First-principles data

Within PBEsol+DMFT, CoMg [Pm-3m] is found to have a coefficient of the T-linear term in the electronic heat capacity of 17.922 mJ/(mol K²).
Within DFT-LDA, hexagonal close-packed Ru is found to have an isotropically averaged linear thermal expansion coefficient (TEC) at room temperature of 5.589 ×10⁻⁶ K⁻¹, a linear thermal expansion coefficient perpendicular to the c axis at room temperature of 5.245 ×10⁻⁶ K⁻¹, a CTE ∥ c at room temperature of 6.276 ×10⁻⁶ K⁻¹, an average Grüneisen parameter at room temperature of 2.086, a C_p(300 K) of 23.67 J/(mol K) and a S_298.15 of 27.00 J/(mol K). As measured, it has a linear thermal expansion coefficient of 6.7 10⁻⁶/K (polycrystal, 273 to 373 K), a linear thermal expansion coefficient of 6.7 10⁻⁶/K (hcp, in the basal plane, 300 K), a linear thermal expansion coefficient of 8.8 10⁻⁶/K (hexagonal, along c, 323 K), a heat capacity of 23.3 J/(mol K) (cph, 273 K) and a standard entropy of 28.53 J/(mol K) (hcp, 298 K).
Y8RhGe3Te4 [R-3m] was studied in r2SCAN+rVV10, where its E above hull equals 61 meV per atom, its cohesive energy equals 5.26 eV per atom, its DOS(E_F) equals 0.44 per eV per atom, its bare Sommerfeld coefficient equals 16.6 mJ/(mol K²), its calculated density equals 5.92 g/cm³ and its SOC-corrected formation energy equals -1.330 eV per atom.
LiZn5F12 [Cmmm] was studied in r2SCAN meta-GGA, where its E above hull equals 0.0 meV per atom, its cohesive energy equals 3.60 eV per atom, its DOS(E_F) equals 0.30 per eV per atom, its bare Sommerfeld coefficient equals 12.8 mJ/(mol K²) and its calculated density equals 4.65 g/cm³.
YRu2GeP [I4mm] was studied in r2SCAN meta-GGA, where its E above hull equals 0.0 meV per atom, its cohesive energy equals 5.76 eV per atom, its DOS(E_F) equals 0.32 per eV per atom, its bare Sommerfeld coefficient equals 3.80 mJ/(mol K²) and its calculated density equals 7.92 g/cm³.
Within r2SCAN meta-GGA, CaAuIn [Pnma] is found to have a vib. entropy (50 K) of 22.5 J/(mol K), a vib. entropy (100 K) of 56.4 J/(mol K), a vib. entropy (200 K) of 102.3 J/(mol K), a vib. entropy (298 K) of 131.1 J/(mol K), a vib. entropy (600 K) of 182.7 J/(mol K) and a vib. entropy (1000 K) of 220.8 J/(mol K).
Within PBEsol+DMFT, the (110) Hf2VZn surface [P4/mmm] (6.9 Å thick film) is found to have a coefficient of the T-linear term in the electronic heat capacity of 25.260 mJ/(mol K²).
AgCuHgSnTe4 [I-4] was studied in r2SCAN+rVV10, where its vib. entropy (50 K) equals 85.6 J/(mol K), its vib. entropy (100 K) equals 179.2 J/(mol K), its vib. entropy (200 K) equals 302.4 J/(mol K), its vib. entropy (298 K) equals 378.4 J/(mol K), its vib. entropy (600 K) equals 516.0 J/(mol K) and its vib. entropy (1000 K) equals 617.6 J/(mol K).
Within PBEsol+DMFT, a thin film exposing the (100) face of VWRu (slab thickness of about 8 Å) is found to have a coefficient of the T-linear term in the electronic heat capacity of 9.624 mJ/(mol K²).
Within PBEsol+DMFT, Pd4CuIn [P3m1] (fixed Ag4CuIn cell) is found to have a coefficient of the T-linear term in the electronic heat capacity of 13.446 mJ/(mol K²).
Ca3Zn3In8 [Immm] was studied in r2SCAN meta-GGA, where its E above hull equals 64 meV per atom, its cohesive energy equals 2.47 eV per atom, its DOS(E_F) equals 0.31 per eV per atom, its bare Sommerfeld coefficient equals 10.4 mJ/(mol K²) and its calculated density equals 6.14 g/cm³.
Within r2SCAN meta-GGA, PaUS4 [I41/amd] is found to have an E above hull of 0.0 meV per atom, a cohesive energy of 5.84 eV per atom, a DOS(E_F) of 0.57 per eV per atom, a bare Sommerfeld coefficient of 8.04 mJ/(mol K²), a calculated density of 7.12 g/cm³ and a SOC-corrected formation energy of -1.892 eV per atom.